SnMo2Ti (Ama2, orthorhombic) | DFT (r2SCAN) | DOS(EF) (with SOC) 0.40 per eV per atom
Sn3CaBa3 (Cmcm, orthorhombic) | DFT (r2SCAN) | DOS(EF) (with SOC) 0.12 per eV per atom
CoPtGa2 (P4/mmm) | DFT (r2SCAN) | DOS(EF) (with SOC) 0.33 per eV per atom
BiY2TeO8 (Cmmm, orthorhombic) | DFT (r2SCAN) | DOS(EF) (with SOC) 0.14 per eV per atom
ordered Hf0.5Ti0.5Fe2 (F-43m, cubic) | DFT (r2SCAN) | DOS(EF) (with SOC) 0.59 per eV per atom | cohesion energy calculated with SO coupling 5.09 eV/atom
Al16Os7Hf6 (Fm-3m, cubic) | DFT (r2SCAN) | DOS(EF) (with SOC) 0.53 per eV per atom | cohesion energy calculated with SO coupling 5.71 eV/atom
BiGaAu5 (P4/mmm, tetragonal) | DFT (r2SCAN) | DOS(EF) (with SOC) 0.35 per eV per atom
In3GaBi (P21/m) | r2SCAN+rVV10 | DOS(EF) (with SOC) 0.36 per eV per atom
Zn4AuAg3La2 (P-4m2, tetragonal) | DFT (r2SCAN) | DOS(EF) (with SOC) 0.76 per eV per atom
Al3W4Hf2C3 (C2/c, monoclinic) | DFT (r2SCAN) | DOS(EF) (with SOC) 0.39 per eV per atom | cohesion energy calculated with SO coupling 6.70 eV/atom
Ga2ZnTa (I-4m2, tetragonal) | DFT (r2SCAN) | DOS(EF) (with SOC) 0.26 per eV per atom
Ca2Ni4InSn3 (P-4m2) | DFT (r2SCAN) | DOS(EF) (with SOC) 0.59 per eV per atom
Pu3AgNa4S8 (R-3m, rhombohedral) | DFT (r2SCAN) | DOS(EF) (with SOC) 0.54 per eV per atom
Ir3Rh2W3 (Immm, orthorhombic) | DFT (r2SCAN) | DOS(EF) (with SOC) 0.57 per eV per atom | cohesion energy calculated with SO coupling 6.81 eV/atom
Al8Pt3Y3 (C2/m, monoclinic) | DFT (r2SCAN) | DOS(EF) (with SOC) 0.32 per eV per atom | cohesion energy calculated with SO coupling 4.94 eV/atom
SnPt2Sc (P63/mmc, hexagonal) | DFT (r2SCAN) | DOS(EF) (with SOC) 0.38 per eV per atom